Simulation summary

We ran r2SCAN+U on trigonal VZn₂Rb₃F₉ [P-3m1] and found that its average Bader volume of Rb is 21.7 Å3, its average Bader volume of Zn is 8.5 Å3, its average Bader volume of V is 10.2 Å3 and its average Bader volume of F is 13.3 Å3.
We ran DFT (r2SCAN) on tetragonal CuPd₄Mg₅ [P4/mmm] and found that its average Bader volume of Mg is 5.6 Å3, its average Bader volume of Pd is 26.1 Å3 and its average Bader volume of Cu is 23.9 Å3.
When Ca3Mg2Al4 [C2/m] is calculated with DFT (r2SCAN), the average Bader volume of Ca is 15.4 Å3, the average Bader volume of Mg is 11.2 Å3 and the average Bader volume of Al is 37.2 Å3.
When orthorhombic RhPSe [Pmn2₁] is calculated with DFT (r2SCAN), the average Bader volume of Rh is 15.4 Å3, the average Bader volume of P is 15.8 Å3 and the average Bader volume of Se is 19.7 Å3.
When monoclinic InLa₆Se₅ [C2/m] is calculated with r2SCAN+rVV10, the average Bader volume of La is 24.0 Å3, the average Bader volume of In is 40.7 Å3 and the average Bader volume of Se is 33.5 Å3.
When monoclinic C₂HAgN₄O₂ [P2₁/c] is calculated with r2SCAN+rVV10, the average Bader volume of Ag is 20.2 Å3, the average Bader volume of C is 6.2 Å3, the average Bader volume of O is 14.6 Å3, the average Bader volume of N is 10.5 Å3 and the average Bader volume of H is 4.5 Å3.
When orthorhombic In₂MnLiCl₅ [Cmc2₁] is calculated with r2SCAN+U+rVV10, the average Bader volume of Li is 3.6 Å3, the average Bader volume of Mn is 11.6 Å3, the average Bader volume of In is 28.6 Å3 and the average Bader volume of Cl is 30.6 Å3.
We ran DFT (r2SCAN) on orthorhombic Al₆Ni₆Zr [Immm] and found that its average Bader volume of Zr is 14.6 Å3, its average Bader volume of Ni is 17.0 Å3 and its average Bader volume of Al is 8.6 Å3.
When monoclinic Al₃Mg₉La [C2/m] is calculated with DFT (r2SCAN), the average Bader volume of La is 28.7 Å3, the average Bader volume of Mg is 11.2 Å3 and the average Bader volume of Al is 49.9 Å3.
When monoclinic HgH₂S [C2/m] is calculated with r2SCAN+rVV10, the average Bader volume of Hg is 32.6 Å3, the average Bader volume of H is 6.5 Å3 and the average Bader volume of S is 28.3 Å3.
We ran DFT (r2SCAN) on hexagonal Sn₃La₅As [P6₃/mcm] and found that its average Bader volume of La is 25.9 Å3, its average Bader volume of Sn is 45.3 Å3 and its average Bader volume of As is 30.0 Å3.
When monoclinic Bi₅Au₂Ca₄ [P2/m] is calculated with r2SCAN+rVV10, the average Bader volume of Ca is 14.7 Å3, the average Bader volume of Au is 28.7 Å3 and the average Bader volume of Bi is 38.1 Å3.
When orthorhombic BiSn₂Ba₂ [Cmmm] is calculated with r2SCAN+rVV10, the average Bader volume of Ba is 29.8 Å3, the average Bader volume of Sn is 36.8 Å3 and the average Bader volume of Bi is 47.8 Å3.
We ran r2SCAN+U on monoclinic V₂MgCuO₇ [P2/c] and found that its average Bader volume of Cu is 10.6 Å3, its average Bader volume of Mg is 4.9 Å3, its average Bader volume of V is 7.3 Å3 and its average Bader volume of O is 15.1 Å3.
When KBiF6 [Ia-3] is calculated with DFT (r2SCAN), the average Bader volume of K is 20.8 Å3, the average Bader volume of Bi is 11.6 Å3 and the average Bader volume of F is 17.1 Å3.
We ran DFT (r2SCAN) on orthorhombic Ga₆Cr₆Hf [Imm2] and found that its average Bader volume of Hf is 16.0 Å3, its average Bader volume of Cr is 12.8 Å3 and its average Bader volume of Ga is 18.1 Å3.
When orthorhombic Ga₄RhMg [Pmma] is calculated with DFT (r2SCAN), the average Bader volume of Mg is 7.0 Å3, the average Bader volume of Rh is 20.6 Å3 and the average Bader volume of Ga is 18.4 Å3.
We ran DFT (r2SCAN) on Ru3GaAl2 [Cmmm] and found that its average Bader volume of Ru is 19.7 Å3, its average Bader volume of Ga is 10.9 Å3 and its average Bader volume of Al is 5.0 Å3.
When monoclinic C₆H₁₈N₄O₄ [P2₁/c] is calculated with r2SCAN+rVV10, the average Bader volume of C is 6.6 Å3, the average Bader volume of H is 4.4 Å3, the average Bader volume of O is 15.9 Å3 and the average Bader volume of N is 17.2 Å3.
We ran r2SCAN+rVV10 on C13H6F5N [P-1] and found that its average Bader volume of C is 9.3 Å3, its average Bader volume of H is 6.2 Å3, its average Bader volume of N is 15.7 Å3 and its average Bader volume of F is 15.1 Å3.
When tetragonal AlRu₃Si₂ [P4/mmm] is calculated with DFT (r2SCAN), the average Bader volume of Ru is 17.2 Å3, the average Bader volume of Al is 4.8 Å3 and the average Bader volume of Si is 9.5 Å3.
When Rb2PuAs2O6 [P-3m1] is calculated with r2SCAN+U, the average Bader volume of Rb is 25.3 Å3, the average Bader volume of Pu is 16.4 Å3, the average Bader volume of As is 22.1 Å3 and the average Bader volume of O is 16.3 Å3.
When hexagonal PdRh₅Ti₃ [P6₃/mcm] is calculated with DFT (r2SCAN), the average Bader volume of Ti is 9.1 Å3, the average Bader volume of Rh is 17.2 Å3 and the average Bader volume of Pd is 16.5 Å3.
When CaSn4Se6 [P1] is calculated with r2SCAN+rVV10, the average Bader volume of Ca is 14.5 Å3, the average Bader volume of Sn is 24.0 Å3 and the average Bader volume of Se is 33.7 Å3.
When monoclinic Bi₂PdSe₄O₁₂ [P2₁/c] is calculated with DFT (r2SCAN), the average Bader volume of Bi is 17.1 Å3, the average Bader volume of Pd is 20.6 Å3, the average Bader volume of Se is 17.8 Å3 and the average Bader volume of O is 14.2 Å3.
When TiRhIrGe [I-4m2] is calculated with DFT (r2SCAN), the average Bader volume of Ti is 8.8 Å3, the average Bader volume of Rh is 15.9 Å3, the average Bader volume of Ir is 18.8 Å3 and the average Bader volume of Ge is 13.3 Å3.
We ran DFT (r2SCAN) on tetragonal AuNiHf [I4mm] and found that its average Bader volume of Hf is 12.8 Å3, its average Bader volume of Ni is 14.5 Å3 and its average Bader volume of Au is 21.1 Å3.
We ran r2SCAN+rVV10 on trigonal BiCaCsI₆ [P312] and found that its average Bader volume of Cs is 41.6 Å3, its average Bader volume of Ca is 14.7 Å3, its average Bader volume of Bi is 24.7 Å3 and its average Bader volume of I is 56.4 Å3.
When tetragonal AlNi₇Si₂ [I4/mmm] is calculated with DFT (r2SCAN), the average Bader volume of Ni is 12.9 Å3, the average Bader volume of Al is 5.4 Å3 and the average Bader volume of Si is 10.5 Å3.
We ran r2SCAN+rVV10 on orthorhombic C₆H₆MnO₆S [Pnma] and found that its average Bader volume of Mn is 9.7 Å3, its average Bader volume of H is 3.4 Å3, its average Bader volume of C is 9.2 Å3, its average Bader volume of O is 16.2 Å3 and its average Bader volume of S is 24.2 Å3.
We ran r2SCAN+rVV10 on triclinic C₁₅H₁₆N₂O₃S [P-1] and found that its average Bader volume of C is 10.3 Å3, its average Bader volume of H is 6.2 Å3, its average Bader volume of O is 17.6 Å3, its average Bader volume of N is 13.4 Å3 and its average Bader volume of S is 5.5 Å3.
We ran DFT (r2SCAN) on orthorhombic Ti₄CAs₂ [Pbam] and found that its average Bader volume of Ti is 10.7 Å3, its average Bader volume of C is 15.1 Å3 and its average Bader volume of As is 24.7 Å3.